First-principles data

Meep, on r2SCAN predicts that CrAlB in Cmcm has an image contrast of the mask's dense lines of 92.8 % and a mask ΔBF between two pitches of 7.7 nm.

Meep, on r2SCAN predicts that AuTbSb2 in P4/nmm has an image contrast of the mask's dense lines of 93.7 % and a mask ΔBF between two pitches of 9.3 nm.

Meep, on r2SCAN gives InCo3N in Pm-3m an image contrast of the mask's dense lines of 93.3 % and a mask ΔBF between two pitches of 10.6 nm.

Meep, on r2SCAN gives Ta3Ge in Cmcm an image contrast of the mask's dense lines of 94.2 % and a mask ΔBF between two pitches of 6.9 nm.

Meep, on r2SCAN gives Mg3Rh4Cd in R-3m an image contrast of the mask's dense lines of 95.7 % and a mask ΔBF between two pitches of 12.6 nm.